Task: estimate the r²SCAN result for the (010) orthorhombic MnPt6Zn5 surface (space group Cmmm).
Answer: E_surf 1.78 J m⁻²

Q: What does HSE06 give for trigonal ordered ZnSe0.125Te0.875 (space group P3m1) ((10-10) in-plane biaxial strain of -2%)?
A: The theoretical minimum direct band gap is 1.597 eV, the strain energy is 6.782 meV atom⁻¹ and the average in-plane stress (tensile positive) is -1.951 GPa.

Task: estimate the r²SCAN result for orthorhombic zinc tantalate.
Answer: mean linear CTE at 300 K 6.1 ppm/°C, average linear CTE (300–1000 K) 7.2 ppm/°C, fully quasi-harmonic thermal expansion coefficient at 300 K 6.3 ppm/°C, average Gruneisen parameter at 300 K 1.17, isochoric temperature derivative of pressure at 300 K 3.2 MPa/K and relative volume increase due to zero-point motion 0.55 % of volume

Q: What does r2SCAN+U give for monoclinic SrGeMoO5 (space group C2/c)?
A: The average spin moment per Mo atom including induced moments is 2 μ_B.

Q: What does LDA give for cubic Mn2CoSn (space group F-43m)?
A: The DOS within ~0.2 eV of EF is 1.041 states/eV per atom, the avg. Fermi velocity vF is 1.040 10⁵ m/s, the spin polarization around the Fermi energy is 88.82 % and the maximum atom-resolved spin moment is 2.627 μ_B.

Q: What does r²SCAN give for tetragonal BaNd2ZnO5 (space group I4/mcm)?
A: The vibrational Helmholtz free energy at 50 K is 48 meV atom⁻¹, the vibrational Helmholtz free energy at 100 K is 46 meV atom⁻¹, the vibrational Helmholtz free energy at 200 K is 32 meV atom⁻¹, the vibrational Helmholtz free energy at 298 K is 9 meV atom⁻¹, the vibrational Helmholtz free energy at 600 K is -100 meV atom⁻¹ and the vibrational Helmholtz free energy at 1000 K is -302 meV atom⁻¹.

Task: estimate the r2SCAN+rVV10 result for MnTeSe4 (space group C2/m) (at 300 K).
Answer: median group speed of heat-carrying modes in the direction of poorest heat conduction 0.89 km/s and median heat-carrier lifetime in the least thermally conductive direction 36 ps

Q: What does PBEsol give for hexagonal La2PtP2 (space group P63/mmc)?
A: The average volume per atom is 23.0 Å³ per atom.

Task: estimate the r²SCAN result for TaNi4Zn3 (space group P4/mmm).
Answer: ε2 at 0.5 eV excluding the intraband (Drude) term 87, ε2 at 0.75 eV excluding the intraband (Drude) term 46, ε2 at 1 eV excluding the intraband (Drude) term 32, ε2 at 1.25 eV excluding the intraband (Drude) term 27, ε2 at 1.5 eV excluding the intraband (Drude) term 24 and ε2 at 2 eV excluding the intraband (Drude) term 16

Q: What does r²SCAN give for triclinic CaAg2ZnF8 (space group P-1)?
A: The modulus of elasticity in shear is 17.3 GPa, the Young's modulus is 47.3 GPa, the Poisson's coefficient ν is 0.37, the ρ is 4.59 g cm⁻³, the K is 53.9 GPa and the universal anisotropy index (5G_V/GR + KV/KR − 6) is 9.5.

Task: estimate the HSE06 with spin–orbit coupling result for holes in Y2MoO6 (space group C2/c).
Answer: S at carrier concentration 1e+18 cm⁻³ and T = 300 K 655 μV/K, S at carrier concentration 1e+19 cm⁻³ and T = 300 K 456 μV/K, S at carrier concentration 1e+20 cm⁻³ and T = 300 K 255 μV/K and S at carrier concentration 1e+21 cm⁻³ and T = 300 K 38 μV/K

Q: What does r²SCAN give for quartz-type BAsO4 (space group P3121)?
A: The √⟨u_c²⟩ of B at 298 K is 0.074 Å, the root-mean-square displacement of boron perpendicular to the c axis at 298 K is 0.073 Å, the √⟨u_c²⟩ of As at 298 K is 0.063 Å, the root-mean-square displacement of arsenic perpendicular to the c axis at 298 K is 0.063 Å, the √⟨u_c²⟩ of O at 298 K is 0.086 Å and the root-mean-square displacement of oxygen perpendicular to the c axis at 298 K is 0.089 Å.

Q: What does r²SCAN give for orthorhombic Y2RuGe (space group Amm2)?
A: The average volume per atom is 22.2 Å³ per atom.

Q: What does r2SCAN with spin–orbit coupling give for electrons in Ag2CdSnS4 (space group Pm) (remark: The undoped crystal's own electrons and holes change the coefficient by 10 μV/K or more up to 10¹⁹ per cm³ at 300 K, up to 10¹⁹ at 600 K and up to 10²⁰ at 900 K, and the second set's often at heavier doping and lower temperature too. Those values hang on the gap, and on giving electrons and holes the same relaxation time. r2SCAN can close a real gap. HSE06 gives these bands a gap of 0.41 eV)?
A: The S at carrier concentration 1e+18 cm⁻³ and T = 900 K is -52 μV/K, the S at carrier concentration 1e+19 cm⁻³ and T = 900 K is -60 μV/K and the S at carrier concentration 1e+20 cm⁻³ and T = 900 K is -104 μV/K.

Q: What does r2SCAN+rVV10 give for hexagonal Ho3AsSeS (space group P63mc)?
A: The compression modulus is 95 GPa.

Task: estimate the r2SCAN+rVV10 shifted to the HSE06 gap result for monoclinic NaLiSnAs2 (space group C2/m).
Answer: theoretical optical absorption onset relative to Eg 0.04 eV, photon energy at which the direct absorption coefficient reaches 10 μm⁻¹ 2.13 eV, absorption coefficient at 589 nm from direct transitions 9.1 per μm and ideal PCE at 0.5 μm absorber thickness (direct transitions only) 15.2 %

Task: estimate the LDA result for a film, in (010) orientation, of dichromium boride (~7 Å thick).
Answer: DOS within ~0.2 eV of EF 1.166 states/eV per atom

Task: estimate the r²SCAN result for monoclinic Ca8PtZn2 (space group C2/m).
Answer: zz component of the Zn electric-field-gradient tensor in its principal axis system -2.39 ×10²¹ V/m², η of the EFG at Zn 0.81, magnitude of CQ(Zn) 7.05 MHz and maximum zinc nuclear quadrupole resonance (NQR) frequency 1.92 MHz

Task: estimate the r2SCAN+rVV10 result for the (010) surface of Lu3Pd (space group Pnma).
Answer: E_surf 1.42 J m⁻²

Task: estimate the HSE06 result for stannite copper zinc tin selenide.
Answer: net spin moment 0.00 μB/atom

Task: estimate the r²SCAN result for tetragonal ZrRuAu2 (space group P4/mmm).
Answer: mean Bader atomic volume of zirconium 12.5 Å3, mean Bader atomic volume of ruthenium 17.4 Å3 and mean Bader atomic volume of gold 18.8 Å3

Q: What does r²SCAN give for monoclinic Ag5BiSe6 (space group C2/m)?
A: The light transmittance τv of a 10 nm layer is 53 %, the bandwidth of hyperbolic dispersion is 0.00 eV and the mean imaginary part of the interband dielectric function from 800 to 2500 nm is 29.

Task: estimate the PBEsol result for MgCdS2 (space group R3m) (+0.5% uniaxial strain along [0001]) (remark: without LO-TO splitting).
Answer: maximum zone-center phonon frequency (no LO-TO splitting) 333 cm^-1

Task: estimate the r2SCAN+rVV10 result for hexagonal CaLaAu2Sb2 (space group P63/mmc).
Answer: elastic constant C11 134 GPa, elastic constant C12 71.8 GPa, elastic constant C13 37.4 GPa, elastic constant C33 76.9 GPa and elastic constant C44 30.3 GPa